{"compound": "InTaF6", "space_group": "Fm-3m", "method": "DFT (LDA)", "remark": "without LO-TO splitting", "highest-frequency Γ mode without LO–TO splitting [1/cm]": 693}
{"compound": "CeIN", "space_group": "P4/nmm", "method": "rVV10", "remark": "without LO-TO splitting", "highest-frequency Γ mode without LO–TO splitting [1/cm]": 510}